We ran DFT (r2SCAN) on CaAgF4 (I4/mcm) (at 300 K) and found that its median MFP of heat-carrying phonons is 29 nm, its κ-weighted median phonon speed is 2.6 km/s and its κ-weighted median phonon relaxation time is 9.1 ps.
When the tetragonal Cu1 Ti2 W1 (110) surface (P4/mmm) (4.5 Å thick) is calculated with vdW-DF2, the mean density of states in a window of roughly ±0.2 eV centred on EF is 0.904 states/eV per atom.
When triclinic O13 Pb4 Ta2 Zr2 (P1) is calculated with DFT (r2SCAN), the E_above_hull is 0.0 meV per atom, the E_coh is 6.23 eV/atom, the mass per unit volume is 8.43 g/cm3 and the formation enthalpy with spin-orbit coupling is -2.580 eV/atom.
We ran r²SCAN+rVV10 on tetragonal Cl2 Fr2 I2 Pb1 (I4/mmm) and found that its Bader partial charge averaged over Fr sites is 0.85 e, its Bader partial charge averaged over Pb sites is 1.20 e, its Bader partial charge averaged over I sites is -0.71 e and its Bader partial charge averaged over Cl sites is -0.75 e.